| Compound | Space group | System | Method | Remark | Result |
|---|---|---|---|---|---|
| (101) α-AlNaH4 surface | - | Na termination above H | r2SCAN | - | outward displacement of the outermost Na atoms relative to the slab centre -0.32 Å |
| tetragonal ordered Mg1.5Hg0.5Au | P4/mmm | - | r2SCAN | - | plasma energy ħω_p (r2SCAN) 8.64 eV; r2SCAN resistivity of a square wire of width 8 nm at room temperature 14.6 μΩ-cm; phonon-limited resistivity at 77 K from the Ziman formula (r2SCAN) 1.60 μΩ-cm; Drude relaxation time at room temperature (r2SCAN) 9.1 fs; r2SCAN relative temperature coefficient of the electron-phonon resistivity, d(ln ρ)/dT, at room temperature 0.343 % per K; resistivity anisotropy ρ_max/ρ_min 1.10 |
| (100) tetragonal Bi2CuY surface | P4/nmm | 4.5 Å slab | r2SCAN | - | average nearest-neighbor distance 2.866 Å; separation of the film's two opposite outermost atomic planes 3.788 Å; smallest interatomic separation 2.751 Å |
| orthorhombic CuGd2KSe4 | Cmcm | - | r²SCAN+rVV10 | - | ΔE to next VB (same spin) 0.07 eV |
| BaSn2O3 | C2 | - | HSE06 | - | calculated band gap 2.44 eV |
| cubic FrMgPO4·6H2O | F-43m | - | r2SCAN | - | electron density-of-states effective mass 0.48 m0; CB effective density of states at room temperature 8.3e+18 per cm³; CB1–CB2 separation 2.57 eV; m_h 4.6 m0; m_h* (DOS) 12 m0; valence-band effective DOS at room temperature 1.1e+21 per cm³ |
| monoclinic C2H6F3NOSi | P2_1/c | - | r²SCAN+rVV10 | - | energy above the convex hull 318 meV per atom; E_coh per atom 4.31 eV per atom; density 1.80 g/cc |
| rhombohedral Al3NiTi2 | R-3m | - | HSE06 | - | lowest Γ-point phonon frequency excluding acoustic modes (imaginary reported as negative) 117.4 cm⁻¹ |
| V2Mo5Cr | Pbam | - | r2SCAN | - | electric field gradient V_zz at V 0.26 ×10²¹ V/m²; asymmetry parameter η of the V EFG tensor 0.77; magnitude of the V quadrupole coupling constant 0.325 MHz; V NQR frequency ν_NQR (highest line) 0.065 MHz; electric field gradient V_zz at Cr 1.32 ×10²¹ V/m²; asymmetry parameter η of the Cr EFG tensor 0.18 |
| orthorhombic InZn2PdSr | Imm2 | - | r2SCAN | - | bulk modulus B 61 GPa |
| rhombohedral Al2ScCON | R-3m | - | r2SCAN | - | oxygen 2p occupation number per atom 5.0; centre of gravity of the occupied O 2p states with respect to the top of the valence band -6.69 eV; nitrogen 2p occupation number per atom 4.6; centre of gravity of the occupied N 2p states with respect to the top of the valence band -5.17 eV |
| SnGe | Cmc21 | - | r2SCAN | doubtful: two programs disagree under PBEsol | lattice constant b 8.055 Å |